1. PdNi4In (space group F-43m): DFT-HSE06 electronic density of states near the Fermi level (within about 0.4 eV) 0.584 states/eV per atom
2. Ni$_{2}$Cu$_{4}$Al$_{9}$ (space group P$\bar{3}$m1), at 20 GPa: DFT-r2SCAN electronic density of states near the Fermi level (within about 0.4 eV) 0.193 states/eV per atom
3. TaV$_{2}$Ni (space group Ama2): TPSS electronic density of states near the Fermi level (within about 0.4 eV) 1.271 states/eV per atom
4. Cu4PbSiS4Se2 (space group Cm, no. 8): LDA (VWN) electronic density of states near the Fermi level (within about 0.4 eV) 0.339 states/eV per atom
5. Y8GaSe4S3 (space group R-3m): DFT-r2SCAN electronic density of states near the Fermi level (within about 0.4 eV) 0.337 states/eV per atom
6. WNb$_{3}$S$_{7}$Te (space group Pm), at 1.5 GPa: rev-vdW-DF2 electronic density of states near the Fermi level (within about 0.4 eV) 0.639 states/eV per atom
7. Ag$_{5}$Al$_{7}$ (space group Pm), Au substituting for Ag (Au$_\text{Ag}$) (site 4 of 5), 1 of 10 replaced: DFT-PBEsol electronic density of states near the Fermi level (within about 0.4 eV) 0.315 states/eV per atom
8. HfZr$_{3}$N$_{4}$ (space group P$\bar{6}$m2), neutral Zr vacancy (V$_\text{Zr}$) (site 1 of 2), 32-site supercell: r2SCAN+D3(BJ)-ATM electronic density of states near the Fermi level (within about 0.4 eV) 0.255 states/eV per atom
9. Ta$_{2}$NbAu (space group P4/mmm): DFT-r2SCAN electronic density of states near the Fermi level (within about 0.4 eV) 0.833 states/eV per atom
10. mitrofanovite Pt$_{3}$Te$_{4}$, I substituting for Te (I$_\text{Te}$) (site 1 of 2), 1 of 16 replaced: DFT-PBEsol electronic density of states near the Fermi level (within about 0.4 eV) 0.345 states/eV per atom